Computed values

PW91 run on In2GaAlSe6 (P-6m2) finished: unit-cell volume = 254.4 Å³, number of formula units Z = 1
PBEsol run on TiRhCoAl (P4mm) finished: unit cell volume (Z = 1) = 51.84 Å³, volume per atom = 12.96 Å³
r2SCAN run on SrScZrN3 (P4/nmm) finished: unit cell volume = 168.0 Å³, number of atoms in the cell = 12
r2SCAN run on ZrCoSn (P-62m) finished: volume of the unit cell (Z = 3) = 156.8 Å³, volume per atom = 17.42 Å³
r2SCAN run on Sm9S8F11 (Imm2) finished: conventional cell volume (56 atoms) = 937.4 Å³
r2SCAN run on Hf4BN3 (Pm-3m) finished: volume of the unit cell (Z = 1) = 96.80 Å³
r2SCAN run on Li2PbCuF8 (Cmmm) finished: volume of the conventional unit cell (24 atoms) = 282.7 Å³, volume per atom = 11.78 Å³
HSE06 run on BaAg2S2 (I41/amd) finished: cell volume = 544.5 Å³, number of formula units Z = 4
PBEsol run on zinc blende ZnS (F-43m) finished: unit cell volume (Z = 4) = 153.9 Å³
PBEsol run on YNi4Sn (Cmmm) finished: unit cell volume = 177.1 Å³, number of atoms in the cell = 12
r2SCAN+U run on MnHfO3 (Ibca) finished: unit cell volume = 993.6 Å³, number of atoms in the cell = 80
r2SCAN+U run on Ni3AlO6 (P-3m1) finished: volume of the conventional unit cell = 395.2 Å³, number of atoms in the cell = 40
PBEsol run on GeSi2 (I41/amd) finished: unit cell volume = 250.0 Å³, number of atoms in the cell = 12
LDA run on YAgCuSn (F-43m) finished: volume of the conventional unit cell (16 atoms) = 293.9 Å³
r2SCAN run on PdCu (Pmmn) finished: volume of the conventional unit cell = 53.29 Å³, number of atoms in the cell = 4
r2SCANh run on Cu4B9Se9 (P-1) finished: unit cell volume = 908.2 Å³, number of formula units Z = 2
r2SCAN run on Ca5Zn6 (Cmmm) finished: cell volume V (Z = 2) = 548.9 Å³
LDA run on α-titanium finished: unit-cell volume = 32.24 Å³, number of atoms in the cell = 2
r2SCAN+rVV10 run on CdAlBiTe (R3m) finished: unit cell volume (hexagonal axes, Z = 3) = 396.7 Å³, volume per atom = 33.06 Å³
rev-vdW-DF2 run on Ba3Cu4 (R-3m) finished: unit-cell volume (hexagonal axes, 21 atoms) = 628.9 Å³, volume per atom = 29.95 Å³
LDA run on zinc blende aluminum arsenide (F-43m) finished: volume of the conventional unit cell = 179.1 Å³, number of atoms in the cell = 8
PBEsol run on GaAlN2 (P3m1) finished: volume of the unit cell (8 atoms) = 87.32 Å³
PBEsol run on AgCuIn2Te4 (I-4) finished: cell volume = 499.8 Å³, number of formula units Z = 2
PBEsol run on MgRhPtAl (F-43m) finished: cell volume V = 225.4 Å³, number of atoms in the cell = 16, volume per atom = 14.09 Å³
r2SCAN+SOC run on IrGe (P63/mmc) finished: unit cell volume = 64.81 Å³, number of formula units Z = 2
r2SCAN+rVV10 run on C7H7BO3 (C2/c) finished: volume of the conventional unit cell = 1345 Å³, number of formula units Z = 8
rVV10 run on Ti2SnS4Te2 (Cm) finished: volume of the conventional unit cell = 450.7 Å³, number of formula units Z = 2
HSE06 run on Pb3ZrTi2O9 (Pmm2) finished: unit cell volume = 207.4 Å³, number of atoms in the cell = 15
PBEsol run on CaAu6Bi2 (P-3m1) finished: volume of the conventional unit cell (Z = 1) = 193.3 Å³, volume per atom = 21.48 Å³
PBEsol run on GeSSe (Cc) finished: unit-cell volume (12 atoms) = 303.3 Å³
SCAN run on Sb2Ga2S5Se (C2) finished: unit-cell volume (20 atoms) = 509.6 Å³, volume per atom = 25.48 Å³
PBEsol run on HgCdSeTe (Pmm2) finished: volume of the conventional unit cell = 125.8 Å³, number of atoms in the cell = 4